DFT results

1. Cu₂Au₂Sn₅ (R3m, no. 160): r²SCAN+rVV10 flat-surface solar absorptance 18 %, plasmonic figure of merit −ε′/ε″ at 633 nm 0.96, reflectivity R(λ = 633 nm) 78 %, daylight transmittance at a film thickness of 10 nm 14 %, ΔR between polarizations at 633 nm 4 points, average interband ε2 from 800 to 2500 nm 51.0
2. WSeS (R3m): r²SCAN+rVV10 magnetic moment 0.00 μ_B/atom